Compound  Space group  Method  Remark  Result
Sc2O2Se  P-3m1, #164  DFT-PBEsol  -  volume of the unit cell 70.34 Å³; number of formula units Z 1
KAuF4  Cc  DFT-r2SCAN  -  volume of the unit cell (72 atoms) 1480 Å³
Hf4C3N  Pm-3m, #221  DFT-PBEsol  -  volume of the unit cell 95.90 Å³; number of atoms in the cell 8
Co2BeSi  Fm-3m, #225  DFT-r2SCAN  -  volume of the unit cell 149.6 Å³; number of atoms in the cell 16
BSbO4  F-43m  DFT-PBEsol  doubtful: two programs disagree under PBEsol  volume of the unit cell (24 atoms) 443.0 Å³; volume per atom 18.46 Å³
full-Heusler Co2MnSi  -  PET-OMat-S (machine-learned potential)  -  volume of the unit cell (16 atoms) 178.5 Å³; volume per atom 11.16 Å³
β-brass (CuZn)  Pm-3m  vdW-DF-cx  -  volume of the unit cell 24.48 Å³; number of formula units Z 1
CsRbK2Sr4Bi4  I4mm, #107  PET-OMat-S (machine-learned potential)  -  volume of the unit cell 1170 Å³; number of formula units Z 2
zinc-blende AlAs  F-43m  MACE-MPA-0 (a learned potential that was trained on PBE), at its own relaxed structure and not DFT's  -  volume of the unit cell (8 atoms) 187.0 Å³
Cs2AlU3O12  R-3m, #166  DFT-r2SCAN  -  volume of the unit cell (hexagonal axes) 935.8 Å³; number of formula units Z 3
VW4  R-3m, #166  r2SCAN+SOC  -  volume of the unit cell (hexagonal axes) 230.6 Å³; number of formula units Z 3; volume per atom 15.38 Å³
K4SbTaO6  P3, #143  DFT-r2SCAN  -  volume of the unit cell (12 atoms) 205.7 Å³; volume per atom 17.14 Å³
ScGaAl2P4  P4/mmm, #123  SevenNet-0 (machine-learned potential)  -  volume of the unit cell 137.4 Å³; number of atoms in the cell 8; volume per atom 17.17 Å³
wurtzite InBi  -  DFT-PBE  -  volume of the unit cell (Z = 2) 160.8 Å³; volume per atom 40.21 Å³
MgZrIn  Amm2, #38  DFT-r2SCAN  -  volume of the unit cell (12 atoms) 261.7 Å³
Ti3Ni2Ga  P4/mmm  MACE-MPA-0 (machine-learned potential)  -  volume of the unit cell (Z = 1) 86.31 Å³; volume per atom 14.38 Å³
Y2C electride  R-3m, #166  DFT-PBE  -  volume of the unit cell (hexagonal axes) 206.2 Å³; number of atoms in the cell 9
Mg2ZrO4  C2/m  DFT-PBEsol  -  volume of the unit cell 180.0 Å³; number of atoms in the cell 14
CaTiO3  P4mm, #99  RPBE+U  doubtful: it relaxed to a cell whose proportions differ from the given one's by over 8%  volume of the unit cell 68.53 Å³; number of formula units Z 1
ScHfIr2  I4/mmm, #139  PET-OMAD-S (machine-learned potential)  -  volume of the unit cell 133.5 Å³; number of formula units Z 2; volume per atom 16.68 Å³
Li3TaS3Te  R3m  MACE-MPA-0 (machine-learned potential)  -  volume of the unit cell (hexagonal axes) 734.4 Å³; number of formula units Z 3
Zn12Si5GeO24  P1  DFT-r2SCAN  -  volume of the unit cell 527.1 Å³; number of formula units Z 1
TiTa  R-3m, #166  DFT-PBEsol  -  volume of the unit cell (hexagonal axes) 104.7 Å³; number of formula units Z 3
SrCaFeNbO6  F-43m, #216  CHGNet 0.3.0 (machine-learned potential)  not the ground state  volume of the unit cell (40 atoms) 511.8 Å³